MACE-MPA-0+D3(BJ) (machine-learned potential) predicts that TiSi2C3 (space group I-4m2, no. 119) has a unit cell volume of 133.6 Å³ and a number of atoms in the cell of 12. DFT (r2SCAN) gives RuAcO3 (space group Pnma, no. 62) a cell volume of 261.8 Å³, a number of atoms in the cell of 20 and a volume per atom of 13.09 Å³. r2SCAN+rVV10 gives Mg2SbBr (space group R3m, no. 160) a conventional cell volume (hexagonal axes) of 385.0 Å³ and a number of formula units Z of 3. DFT (r2SCAN) gives SnMgSrSe4 (space group Fdd2, no. 43) a cell volume (224 atoms) of 6556 Å³. r2SCAN+D4 predicts that GaGeSe (space group P3m1, no. 156) has a unit-cell volume of 144.5 Å³, a number of atoms in the cell of 6 and a volume per atom of 24.08 Å³. PET-MAD-S 1.6+D3(BJ) (machine-learned potential) gives ZnMgO2 (space group R-3m, no. 166) a cell volume V (hexagonal axes) of 112.9 Å³ and a number of formula units Z of 3. r2SCAN+rVV10 predicts that BaZnAl (space group Pmma) has a conventional cell volume of 311.8 Å³, a number of atoms in the cell of 12 and a volume per atom of 25.98 Å³. DFT (r2SCAN) predicts that Ti2Sc3N3O4 (space group I-4m2, no. 119) has a unit cell volume of 272.7 Å³ and a number of atoms in the cell of 24.